DFT results

When beta-CdC2O4 is calculated with r²SCAN, the wavenumber of the most intense infrared band is 1608 cm^-1, the IR intensity of the most intense mode is 2507 km/mol, the total intensity of the IR-active modes is 3851 km/mol and the highest longitudinal-optic (LO) polar mode frequency is 1741 cm^-1.
When TlEr2Cu3S5 [Cmcm] is calculated with r²SCAN, the wavenumber of the most intense infrared band is 210 cm^-1, the IR intensity of the most intense mode is 867 km/mol, the total intensity of the IR-active modes is 3535 km/mol and the highest longitudinal-optic (LO) polar mode frequency is 351 cm^-1.